AlGa2 in I4/mmm by PET-OMat-S (machine-learned potential) => unit cell volume 108.9 Å³, number of formula units Z 2
Rb₃TaF₇ in Cm by DFT (r2SCAN) => volume of the conventional unit cell (22 atoms) 428.6 Å³, volume per atom 19.48 Å³
Y₅Au₂Bi in I4/mcm by r2SCAN+rVV10 => conventional cell volume (32 atoms) 856.3 Å³, volume per atom 26.76 Å³
tetragonal scheelite bismuth vanadate by DFT (LDA) => volume of the unit cell 298.0 Å³, number of formula units Z 4, volume per atom 12.41 Å³
Mg₅S₂Se₂Te in I4mm by DFT-PBEsol => volume of the conventional unit cell 407.9 Å³, number of formula units Z 2
Ca₂CdAl₇ in P4mm by DFT (r2SCAN) => cell volume (Z = 1) 212.6 Å³, volume per atom 21.26 Å³
ZrAgSn in Pnma by PET-OMAD-S (machine-learned potential) => volume of the unit cell (12 atoms) 241.6 Å³
α-titanium by PET-OMAD-S (machine-learned potential) => cell volume V 33.42 Å³, number of atoms in the cell 2
Li₃Ni₄Zn₄Ga₅ in P4̄3m by DFT (r2SCAN) => conventional cell volume 201.0 Å³, number of atoms in the cell 16, volume per atom 12.56 Å³
Sn₇CuO₈ in Cm by rev-vdW-DF2 => cell volume (Z = 2) 576.8 Å³
MgMoO₄ (magnesium molybdate) in I4₁/amd by DFT (r2SCAN) => cell volume 300.2 Å³, number of atoms in the cell 24
Pd2AuZn3 in P4/mmm by AM05 => cell volume 85.10 Å³, number of atoms in the cell 6
Hf₄GaC₃ in P6₃/mmc by DFT (r2SCAN) => unit cell volume 229.0 Å³, number of atoms in the cell 16
MgZr₂Mo in P4/mmm by r2SCAN+SOC => unit cell volume (Z = 1) 82.56 Å³
NbWMo₂ in F4̄3m by hybrid DFT (HSE06) => unit cell volume 256.1 Å³, number of atoms in the cell 16
GeBiSe3 in R-3 by DFT (LDA) => cell volume V (hexagonal axes) 776.4 Å³, number of formula units Z 6, volume per atom 25.88 Å³
ordered W₀.₅Mo₀.₅SeTe in P6̄m2 by rev-vdW-DF2 => cell volume V (6 atoms) 137.3 Å³, volume per atom 22.88 Å³
Ti3Co2PtGeSi2 in Amm2 by PET-OMat-S (machine-learned potential) => volume of the unit cell (Z = 2) 251.3 Å³
ZrFeRhIn in F4̄3m by DFT (r2SCAN) => unit cell volume 267.2 Å³, number of atoms in the cell 16, volume per atom 16.70 Å³
KAuTe in Cmcm by r2SCAN+rVV10 => cell volume (12 atoms) 404.2 Å³
BaLaZr₃Os₂SnS in P4/nmm by DFT-PBEsol => conventional cell volume 438.1 Å³, number of formula units Z 2
NaLaGe in Pnma by DFT (r2SCAN) => unit cell volume (12 atoms) 326.3 Å³, volume per atom 27.19 Å³
B₆Se in R3̄m by r2SCAN+rVV10 => cell volume (hexagonal axes) 397.3 Å³, number of atoms in the cell 42
Sc₃RuAl₃Ge₂ in P6̄2m by DFT (r2SCAN) => volume of the unit cell (9 atoms) 156.7 Å³, volume per atom 17.41 Å³
LiCuFBr in R3m by DFT-PBE => volume of the unit cell (hexagonal axes, Z = 3) 218.6 Å³
Cu2IrO5 in C2/c by DFT (r2SCAN) => unit cell volume (32 atoms) 330.6 Å³, volume per atom 10.33 Å³
MgGaTiO₄ in P4₁22 by r2SCAN+U => conventional cell volume (Z = 4) 296.0 Å³
MgPb₃S₄ in P3m1 by HISS => unit cell volume 248.4 Å³, number of atoms in the cell 8
Cs6SbAs in R-3m by r2SCAN+rVV10 => volume of the conventional unit cell (hexagonal axes, 24 atoms) 1061 Å³
ordered Mg₀.₂₅Cd₀.₅Zn₀.₂₅Se in R3m by DFT-PBEsol => volume of the conventional unit cell (hexagonal axes) 627.7 Å³, number of atoms in the cell 24, volume per atom 26.15 Å³
Zr3InN in Pm-3m by DFT (r2SCAN) => conventional cell volume (5 atoms) 91.65 Å³
Ba₂TiVO₆ in C2/c by PBE+U => conventional cell volume 525.2 Å³, number of formula units Z 4, volume per atom 13.13 Å³